DFT results

Compound  Space group  Functional  ΔHf [eV per atom]
K₂CsOI  Cmcm, #63  r2SCAN+rVV10  -1.43